Simulation summary

[the learned potential PET-MAD, at its own relaxed structure and not DFT's] Sr2Ga2Te5 (Pbca): V_0 (MLIP-relaxed structure) = 33.30 A^3/atom, formation energy from a machine learning potential at its own optimized geometries = -1.140 eV per atom, MLIP energy above competing phases (MLIP-relaxed structures) = 28 meV atom⁻¹
[the learned potential PET-OMATPES, at its own relaxed structure and not DFT's] SrV4N2Se4 (P4/mmm): V_0 (MLIP-relaxed structure) = 19.83 A^3/atom, formation energy from a machine learning potential at its own optimized geometries = -1.228 eV per atom, MLIP energy above competing phases (MLIP-relaxed structures) = 129 meV atom⁻¹